Computed values

Compound, Symmetry, Theory, Result
magnesium manganese gallium oxide MgMnGaO4, "P4122, #91", r²SCAN+U shifted to the HSE06 gap, ordinary refractive index at 589 nm 2.04; refractive index nc at 589 nm 1.86
SrPbAc2O6, R3, r²SCAN shifted to the HSE06 gap, ordinary refractive index at 589 nm 2.09; refractive index nc at 589 nm 2.05
sodium nickel aluminum chloride NaNiAl3Cl12, "P21/c, #14", r²SCAN+U+rVV10 shifted to the HSE06 gap, n(589 nm) at 13° from c 1.64; index of refraction along b at a wavelength of 589 nm 1.66; 589 nm refractive index along an indicatrix axis inclined at 28° to a 1.67
K2Eu(CO3)2, "R-3m, #166", r²SCAN shifted to the HSE06 gap, ordinary refractive index at 589 nm 1.71; refractive index nc at 589 nm 1.55